Simulation summary

Within r²SCAN+rVV10, NpMnTlSe3 in P21/m, monoclinic is found to have an avg. Bader charge (Tl) of 0.59 e, an avg. Bader charge (Mn) of 1.00 e, an avg. Bader charge (Np) of 1.77 e and an avg. Bader charge (Se) of -1.12 e.
Within r²SCAN, GaPdNiMg in F-43m, cubic is found to have an avg. Bader charge (Mg) of 1.60 e, an avg. Bader charge (Ni) of -0.59 e, an avg. Bader charge (Pd) of -1.17 e and an avg. Bader charge (Ga) of 0.16 e.
K4IrO4 in C2/m was studied in r²SCAN, where its avg. Bader charge (K) equals 0.82 e, its avg. Bader charge (Ir) equals 1.35 e and its avg. Bader charge (O) equals -1.16 e.
Within r²SCAN+rVV10, C11H11ClN5O7Re in P-1 is found to have an avg. Bader charge (Re) of 1.60 e, an avg. Bader charge (C) of 0.50 e, an avg. Bader charge (O) of -1.12 e, an avg. Bader charge (N) of -0.96 e, an avg. Bader charge (H) of 0.20 e and an avg. Bader charge (Cl) of 3.30 e.
Within r²SCAN, Mg9Sc2Sr in R-3m, rhombohedral is found to have an avg. Bader charge (Sr) of 1.25 e and an avg. Bader charge (Sc) of 1.07 e.
Within r²SCAN, Au4Sr2Ge3As in P-4m2, tetragonal is found to have an avg. Bader charge (Sr) of 1.46 e, an avg. Bader charge (Au) of -0.77 e, an avg. Bader charge (Ge) of 0.12 e and an avg. Bader charge (As) of -0.22 e.
Within r²SCAN, RuCo4Hf in F-43m, cubic is found to have an avg. Bader charge (Hf) of 1.65 e, an avg. Bader charge (Co) of -0.27 e and an avg. Bader charge (Ru) of -0.59 e.
Within r²SCAN+rVV10, NaAc5S8 in I-4 is found to have an avg. Bader charge (Na) of 0.88 e, an avg. Bader charge (Ac) of 2.05 e and an avg. Bader charge (S) of -1.39 e.
Within r²SCAN, PdSc4C2 in Cmcm, orthorhombic is found to have an avg. Bader charge (Sc) of 1.59 e, an avg. Bader charge (Pd) of -1.87 e and an avg. Bader charge (C) of -2.24 e.
Within r²SCAN, Hf4PtAl in I422 is found to have an avg. Bader charge (Hf) of 0.81 e, an avg. Bader charge (Pt) of -2.74 e and an avg. Bader charge (Al) of -0.50 e.
C20H26CdN4O12S2 in P-1, triclinic was studied in r²SCAN+rVV10, where its avg. Bader charge (N) equals -1.36 e, its avg. Bader charge (H) equals 0.32 e, its avg. Bader charge (Cd) equals 1.39 e, its avg. Bader charge (C) equals 0.20 e, its avg. Bader charge (O) equals -1.37 e and its avg. Bader charge (S) equals 4.06 e.
Within r²SCAN, TiCrIr2B2 in P-62m is found to have an avg. Bader charge (Ti) of 1.67 e, an avg. Bader charge (Cr) of 1.02 e, an avg. Bader charge (Ir) of -0.89 e and an avg. Bader charge (B) of -0.45 e.
TaInNi2O6 in R3, rhombohedral was studied in r²SCAN+U, where its avg. Bader charge (Ni) equals 1.32 e, its avg. Bader charge (In) equals 2.01 e, its avg. Bader charge (Ta) equals 3.02 e and its avg. Bader charge (O) equals -1.28 e.
Within r²SCAN+U, FeCu2Ba2F12 in P-1, triclinic is found to have an avg. Bader charge (Ba) of 1.77 e, an avg. Bader charge (Cu) of 1.60 e, an avg. Bader charge (Fe) of 2.15 e and an avg. Bader charge (F) of -0.74 e.
KAgF3 in Pnma was studied in r²SCAN, where its avg. Bader charge (K) equals 0.91 e, its avg. Bader charge (Ag) equals 1.24 e and its avg. Bader charge (F) equals -0.71 e.
Within r²SCAN, Ni2Hf2Si3 in Cmcm, orthorhombic is found to have an avg. Bader charge (Hf) of 1.61 e, an avg. Bader charge (Ni) of -0.61 e and an avg. Bader charge (Si) of -0.66 e.